Compound  Theory  Remark  Static k value
glassy Si0.92Zr0.08Ox  r2SCAN meta-GGA  a learned potential made the glass  4.325